Simulation summary

Task: estimate the r2SCAN+SOC result for electrons in HgGeS in P3m1 (remark: The undoped crystal's own electrons and holes change the coefficient by 10 μV/K or more up to 10¹⁹ per cm³ at 900 K, and the second set's often at heavier doping and lower temperature too. Those values hang on the gap, and on giving electrons and holes the same relaxation time. r2SCAN usually makes a gap too narrow. HSE06 gives these bands a gap of 0.94 eV).
Answer: absolute Seebeck coefficient S(T = 900 K) at doping level N = 1e+18 cm⁻³ -302 μV/K, absolute Seebeck coefficient S(T = 900 K) at doping level N = 1e+19 cm⁻³ -372 μV/K, absolute Seebeck coefficient S(T = 900 K) at doping level N = 1e+20 cm⁻³ -197 μV/K and absolute Seebeck coefficient S(T = 900 K) at doping level N = 1e+21 cm⁻³ -81 μV/K

Q: What does r2SCAN+rVV10 give for CsLi2OsCl8 in P-1?
A: The average volume per atom is 25 A^3/atom.

Task: estimate the r²SCAN result for Nb2Te in C2/m, no. 12.
Answer: real part of the dielectric constant at a wavelength of 633 nm 3.7 and imaginary part of the relative permittivity at 633 nm 22

Q: What does HSE give for the (010) facet of AuCa2Pt in P21/m, no. 11 (8.8 Å thick film)?
A: The electron work function is 3.0 eV.

Task: estimate the r²SCAN result for AlGaP2 in P-4m2, no. 115 (at a pressure of 1.5 GPa).
Answer: average volume per atom 20 A^3/atom

Q: What does r2SCAN+rVV10 give for a-Ge0.18Sb0.17Se0.65 (remark: a learned potential made the glass)?
A: The mass density ρm is 4.614 g/cm^3, the Young's modulus of elasticity is 16.584 GPa, the mean coordination number ⟨r⟩ is 2.583, the average distance between bonded atoms is 2.485 Å and the ΔE_form is -0.195 eV atom⁻¹.

Task: estimate the r²SCAN result for a N–Zr defect pair (N_{O}–Zr_{Al}) in α-Al2O3 in R-3c, no. 167.
Answer: relative energy of the most stable configuration found at 3.22 Å separation (q = 0, closest pair set to zero) 0.27 eV, relative energy of the most stable configuration found at 3.43 Å separation (q = 0, closest pair set to zero) 0.29 eV, relative energy of the most stable configuration found at 3.56 Å separation (q = 0, closest pair set to zero) 0.57 eV, relative energy of the most stable configuration found at 3.86 Å separation (q = 0, closest pair set to zero) 0.59 eV, relative energy of the most stable configuration found at 4.16 Å separation (q = 0, closest pair set to zero) 0.63 eV and relative energy of the most stable configuration found at 4.33 Å separation (q = 0, closest pair set to zero) 0.61 eV

Q: What does r2SCAN with HSE06 band edges give for an O monovacancy in B6HfO18Sr7 in R-3, no. 148 (18f site, fractional coordinates 0.01, 0.74, 0.8)?
A: The ZPL energy for electron capture by the +2 charge state is 3.16 eV, the reorganisation energy λ for electron capture by a centre of charge +2 is 2.23 eV, the peak emission energy Eem for electron capture at charge +2 (if radiative) is 0.92 eV and the free-to-bound emission linewidth at room temperature (electron capture in charge state +2) is 0.87 eV.

Task: estimate the r2SCAN with HSE06 band edges result for H in an interstitial position in In2O6Te in P321, no. 150 (optimal growth conditions for forming the defect).
Answer: formation energy (EF = Eg/2) -0.80 eV

Q: What does r2SCAN+rVV10 give for a film of Tb(0001) on BiPO4(10-10)?
A: The shortest distance across the interface is 2.19 Å.

Task: estimate the r²SCAN result for F10RbSm3 in Fm-3m, no. 225 (at 600 kelvin).
Answer: 50% thermal conductivity accumulation frequency at 100 nm grain size 48 cm-1 and 90% thermal conductivity accumulation frequency at 100 nm grain size 178 cm-1

Task: estimate the r2SCAN+rVV10 result for SSeTi in R3m, no. 160.
Answer: shortest Ti–S distance 2.41 Å and shortest Ti–Se distance 2.56 Å

Task: estimate the r2SCAN+U result for Cl6NaTi2 in C2/m, no. 12.
Answer: C44 11.3 GPa, C55 12.2 GPa, C66 15.7 GPa, C15 -2.4 GPa, C25 2.4 GPa and C35 1.6 GPa

Task: estimate the r2SCAN with HSE06 band edges result for interstitial H in wurtzite ZnSe in P63mc (in the growth that favours it most).
Answer: E_form at the VBM (q = +1) 0.89 eV and E_form at the VBM (q = -1) 3.98 eV

Task: estimate the r²SCAN result for Mg3Rh3Sn in R-3m, no. 166.
Answer: Rh 4d PDOS per atom integrated over occupied states 8.8, mean energy of the filled rhodium 4d states measured from the Fermi level -2.31 eV, Sn 5s PDOS per atom integrated over occupied states 1.4, mean energy of the filled tin 5s states measured from the Fermi level -8.26 eV, Sn 5p PDOS per atom integrated over occupied states 3.0 and mean energy of the filled tin 5p states measured from the Fermi level -3.60 eV

Q: What does HSE give for a Ta substitutional on Zr (site 2 of 2) in HfScZr2 in Pnma, no. 62 (1/16 substitution)?
A: The substitution energy is 0.6 eV.

Q: What does r2SCAN with HSE06 band edges give for an Er monovacancy in ErO4P in I41/amd, no. 141?
A: The free-to-bound emission linewidth at room temperature (electron capture in charge state -2) is 0.81 eV.

Task: estimate the r²SCAN result for Cu3Te2 in P-421m.
Answer: mean Cu Bader volume 14.3 Å3 and mean Te Bader volume 29.6 Å3

Q: What does r2SCAN+rVV10 give for P-4m2 Si3Ge(112) [diamond structure (110)] on F-43m ZnSe(110)?
A: The work of separation per unit interface area is 1.77 J/m², the minimum film–substrate interatomic distance is 2.36 Å and the interface dipole Δ is 0.30 eV.

Q: What does r2SCAN+rVV10 give for Ca3PSb in R3c, no. 161?
A: The formation energy from the elements is -1.2 eV atom⁻¹.

Task: estimate the r2SCAN+SOC result for holes in tetragonal BiOBr in P4/nmm.
Answer: absolute Seebeck coefficient S(T = 900 K) at doping level N = 1e+18 cm⁻³ 828 μV/K, absolute Seebeck coefficient S(T = 900 K) at doping level N = 1e+19 cm⁻³ 629 μV/K, absolute Seebeck coefficient S(T = 900 K) at doping level N = 1e+20 cm⁻³ 431 μV/K and absolute Seebeck coefficient S(T = 900 K) at doping level N = 1e+21 cm⁻³ 238 μV/K

Task: estimate the r²SCAN result for In2O16P4Sr3 in P21/c, no. 14.
Answer: C44 26.5 GPa, C55 47.2 GPa, C66 60.3 GPa, C15 5.0 GPa, C25 16.5 GPa and C35 -1.9 GPa

Task: estimate the r2SCAN+rVV10 result for Ag3O3Sc in P21/m, no. 11.
Answer: net spin moment 0.0 Bohr magnetons per atom

Q: What does r²SCAN give for S in an interstitial position in Al5Ge in Cmmm, no. 65?
A: The single-atom sulfur binding energy in the host is -0.97 eV, the ΔV on adding one S atom is 34.6 Å3 and the total magnetic moment of the cell with one extra S atom relative to the pristine cell is 0.00 μ_B.

Task: estimate the r²SCAN result for Ba2In3Pd2 in C2/m, no. 12.
Answer: formation energy from the elements -0.7 eV atom⁻¹

Q: What does r²SCAN give for Li3SbO4 in P2/c (remark: without LO-TO splitting)?
A: The highest Γ-point phonon frequency is 722 cm-1.

Task: estimate the r²SCAN result for BaCu4Zn9 in I4/mcm, no. 140.
Answer: barium 5d density of states at the Fermi energy per eV per barium atom 0.90, copper 3d density of states at the Fermi energy per eV per copper atom 0.091 and zinc 3d density of states at the Fermi energy per eV per zinc atom 0.008

Q: What does HSE06+SOC give for CdHg2Se2Te in Cmc21, no. 36?
A: The σaa/τ at zero doping and T = 300 K is 0.0036 ×10¹⁸ per Ω m s, the σaa/τ at zero doping and T = 600 K is 0.16 ×10¹⁸ per Ω m s, the σaa/τ at zero doping and T = 900 K is 0.65 ×10¹⁸ per Ω m s, the σb/τ (undoped, 300 K) is 0.0040 ×10¹⁸ per Ω m s, the σb/τ (undoped, 600 K) is 0.17 ×10¹⁸ per Ω m s and the σb/τ (undoped, 900 K) is 0.69 ×10¹⁸ per Ω m s.

Q: What does HSE give for YCrWO6 in P-31c?
A: The largest absolute integrated magnetization in any Cr atomic sphere is 2.45 μ_B.

Task: estimate the GGA-PBEsol result for GeLuSi in Cmcm, no. 63.
Answer: minimum optical phonon frequency ω_min at the Γ point (imaginary modes negative) 88.05 cm-1

Task: estimate the r²SCAN result for BaMg4Zn4 in P42/nmc.
Answer: mean Ba Bader volume 30.2 Å3, mean Mg Bader volume 8.8 Å3 and mean Zn Bader volume 35.2 Å3

Q: What does PET-OMAD-S (machine-learned potential) give for AgCd4LaMg in P4/mmm, no. 123?
A: The minimum optical phonon frequency ω_min at the Γ point (imaginary modes negative) is 27.48 cm-1.